crystal	space group	theory	E_hull [meV/atom]	atomisation energy per atom [eV/atom]	Fermi-level density of states [per eV per atom]	unrenormalized Sommerfeld coefficient γ_0 [mJ/(mol K²)]	ρ_calc [g cm⁻³]
Mg₇Pd₂Ag	P3m1, No. 156	DFT-r2SCAN	98	2.58	0.37	8.8	4.03